Calculations on a (011̄2)-oriented surface of Ba₃MgNb₂O₉ (barium magnesium niobium oxide) (P3̄m1, no. 164) (outermost layer half a plane of O, subsurface BaNbO) with DFT (r2SCAN) yield a surface energy σ of 0.94 J/m^2.
With DFT (r2SCAN), we obtain for the (111) surface of D03 Fe3Co (Fm-3m) a surface energy σ of 2.87 J/m^2.
Calculations on a (001)-oriented surface of Ag2 Pd3 Sn1 (P2/m, no. 10) (6.9 Å thick) with rev-vdW-DF2 (remark: doubtful: it includes the strain energy of another functional's geometry) yield a surface energy σ of 1.03 J/m^2.
Calculations on a (011)-oriented surface of Dy2 S1 Se2 (Immm, no. 71) with r²SCAN+rVV10 yield a surface energy σ of 0.55 J/m^2.
Calculations on a (101̄1)-oriented surface of Cd2 Gd1 (P6/mmm, no. 191) (outermost layer Cd, subsurface Gd) with DFT (r2SCAN) yield a surface energy σ of 0.89 J/m^2.
With PET-MAD-S 1.6 (machine-learned potential), we obtain for a (110)-oriented surface of Cu2 Mo1 Pt3 (P4/mmm, no. 123) (11.7 Å thick) a surface energy σ of 2.33 J/m^2.
Calculations on the (211) surface of FeSi2 (Cmce) (no spin) with DFT (r2SCAN) yield a surface energy σ of 2.19 J/m^2.
With DFT-PBEsol, we obtain for a (010)-oriented surface of ordered Ga₀.₆Al₀.₄As₀.₆Sb₀.₄ (Cm, no. 8) (4.1 Å thick) a surface energy σ of 0.54 J/m^2.